Compound; Symmetry; Theory; Remark; Result
rhombohedral ordered W0.5Mo0.5O2; R3m, no. 160; vdW-DF-C09; -; "unit cell volume (hexagonal axes) 199.4 Å³; number of atoms in the cell 18"
orthorhombic KMgPO4·6H2O; Pmn2_1, no. 31; r2SCAN+rVV10; -; "unit cell volume 457.5 Å³; number of formula units Z 2; volume per atom 9.150 Å³"
trigonal ordered ZrS0.5Se0.5Te; P3m1, no. 156; r2SCAN+D3(BJ); -; "unit cell volume (6 atoms) 163.8 Å³; volume per atom 27.31 Å³"
B2 TiCo; Pm-3m; PBEsol; doubtful; "unit cell volume (Z = 1) 25.17 Å³; volume per atom 12.58 Å³"
MnP-type PdSi; Pnma; PET-OMAD-S (machine-learned potential); -; unit cell volume (Z = 4) 116.2 Å³
CsFeF3; C2/c; r2SCAN+U; -; "unit cell volume 979.8 Å³; number of atoms in the cell 60"
trigonal In4N3P; P3m1, no. 156; r2SCAN+SOC; -; unit cell volume (Z = 1) 142.2 Å³
hexagonal CdS; P-6m2, no. 187; PBE+D3(BJ); -; "unit cell volume 41.10 Å³; number of atoms in the cell 2; volume per atom 20.55 Å³"
orthorhombic CsYCdSe3; Cmcm, no. 63; HSEsol; -; "unit cell volume 739.7 Å³; number of formula units Z 4; volume per atom 30.82 Å³"
orthorhombic AgAlSeTe; I2_12_12_1, no. 24; PBEsol; -; unit cell volume (16 atoms) 430.0 Å³
tetragonal LaCuNiGe2; I-4m2, no. 119; PBEsol; -; "unit cell volume 171.8 Å³; number of formula units Z 2; volume per atom 17.18 Å³"
monoclinic SrPdO3; C2/c, no. 15; r2SCAN; -; "unit cell volume (60 atoms) 759.6 Å³; volume per atom 12.66 Å³"